Within r2SCAN+rVV10, Na$_{2}$Ba$_{2}$Po$_{2}$O (I4/mmm) is found to have a magnetic moment per formula unit of 0.00 μB.
Within HSE06, rutile palladium(II) fluoride is found to have a magnetic moment per formula unit of 0.00 μB.